{"compound": "CrO6PtSb", "space_group": "#102", "method": "r2SCAN+U", "square root of the c-axis mean-square displacement (MSD) of O at 298 K [angstrom]": 0.058, "√⟨u_⊥c²⟩ of O at 298 K [angstrom]": 0.079}
{"compound": "AsFeNi2O6", "space_group": "#146", "method": "r2SCAN+U", "square root of the c-axis mean-square displacement (MSD) of O at 298 K [angstrom]": 0.070, "√⟨u_⊥c²⟩ of O at 298 K [angstrom]": 0.065}
{"compound": "B4TbW", "space_group": "#55", "method": "r2SCAN meta-GGA", "rms displacement of Tb along the a axis at 298 K [angstrom]": 0.051, "rms displacement of Tb along the b axis at 298 K [angstrom]": 0.051, "square root of the c-axis mean-square displacement (MSD) of Tb at 298 K [angstrom]": 0.050, "rms displacement of W along the a axis at 298 K [angstrom]": 0.042, "rms displacement of W along the b axis at 298 K [angstrom]": 0.041, "square root of the c-axis mean-square displacement (MSD) of W at 298 K [angstrom]": 0.042}
{"compound": "Hf2SeS3", "space_group": "P-3m1", "method": "r2SCAN+rVV10", "square root of the c-axis mean-square displacement (MSD) of Hf at 298 K [angstrom]": 0.122, "√⟨u_⊥c²⟩ of Hf at 298 K [angstrom]": 0.077, "square root of the c-axis mean-square displacement (MSD) of Se at 298 K [angstrom]": 0.097, "√⟨u_⊥c²⟩ of Se at 298 K [angstrom]": 0.087, "square root of the c-axis mean-square displacement (MSD) of S at 298 K [angstrom]": 0.100, "√⟨u_⊥c²⟩ of S at 298 K [angstrom]": 0.086}